Computed values

Task: estimate the r²SCAN+rVV10 result for fluorite-structured CaF₂(111) covered by Pd(111) (remark: this method failed a lab check: a work of adhesion's change between two substrates).
Answer: interface separation energy 0.560 J/m², work of adhesion (limited to the metal's work of cohesion) 0.560 J/m² and equilibrium contact angle 135 °

Q: What does r²SCAN with HSE06 band edges give for an O monovacancy in In₂TeO₆ in P321, no. 150 (Wyckoff position 6g (0.13, 0.59, 0.27), chemical potential limit giving the lowest defect formation energy) (remark: further charges may be stable)?
A: The defect formation energy with E_F halfway between the VBM and CBM is 0.55 eV.